tetragonal Ba4H4ICl3 (No. 107) by PBEsol → cell volume V (Z = 2) 568.7 Å³, volume per atom 23.69 Å³
AuCu5 (P4/mmm) by PET-MAD-S 1.6 (machine-learned potential) → cell volume V 75.42 Å³, number of formula units Z 1, volume per atom 12.57 Å³
monoclinic HfSeTe (No. 10) by MACE-MPA-0+D3(BJ) (machine-learned potential) → cell volume V (Z = 2) 161.8 Å³
orthorhombic Al5N3PAs (No. 44) by PBEsol → cell volume V 281.5 Å³, number of atoms in the cell 20
orthorhombic PtIr3 (No. 65) by PET-MAD-S 1.6 (machine-learned potential) → cell volume V 115.9 Å³, number of atoms in the cell 8
monoclinic Na2GaAs2 (No. 12) by r2SCAN → cell volume V (Z = 4) 465.0 Å³
inverse spinel NiMn2O4 (No. 91) by r²SCAN+U → cell volume V 296.5 Å³, number of atoms in the cell 28, volume per atom 10.59 Å³
CaMgGe (P4/nmm) by r²SCAN-L → cell volume V (Z = 2) 139.2 Å³, volume per atom 23.20 Å³
SnSSe (P-3m1) by r²SCAN+D3(BJ) → cell volume V (Z = 2) 147.7 Å³
HfWO5 (Amm2) by PET-OMat-S (machine-learned potential) → cell volume V 204.0 Å³, number of atoms in the cell 14
trigonal TlY(CN2)2 (No. 164) by r²SCAN+rVV10 → cell volume V (8 atoms) 128.6 Å³
tetragonal Ba2TcO4 (No. 139) by r2SCAN → cell volume V (14 atoms) 212.6 Å³, volume per atom 15.18 Å³